HSE06 predicts that Sn<sub>13</sub>O<sub>24</sub>(SO<sub>4</sub>)<sub>2</sub> (Cmmm) has a magnetic moment of 0.00 μB/formula unit.
r²SCAN predicts that YTaN (yttrium tantalum nitride) (Cmcm) has a magnetic moment of 0.00 μB/formula unit.
r2SCAN+rVV10 predicts that BiScSe3 (Pnma) has a magnetic moment of 0.00 μB/formula unit.
r²SCAN predicts that Ba2ZnAuScO3 (P4/nmm) has a magnetic moment of 0.00 μB/formula unit.
r²SCAN gives Zr<sub>4</sub>N<sub>5</sub>Te (P-3m1) a magnetic moment of 0.00 μB/formula unit.
r²SCAN gives Ba3PbCl8 (I4/mmm) a magnetic moment of 0.00 μB/formula unit.
r²SCAN gives ScZr11N16 (C2/m) a magnetic moment of 0.00 μB/formula unit.
r²SCAN predicts that Zn<sub>3</sub>SeS<sub>2</sub> (I-4m2) has a magnetic moment of 0.00 μB/formula unit.